DFT results

According to MACE-MPA-0 (machine-learned potential), Zn3Cd3SeSTe4 (space group Cm) has a unit cell volume of 727.9 Å³ and a number of formula units Z of 2.

At the r2SCAN level, Nb3Mo2Si3C (space group P63/mcm) shows a cell volume V (18 atoms) of 252.4 Å³.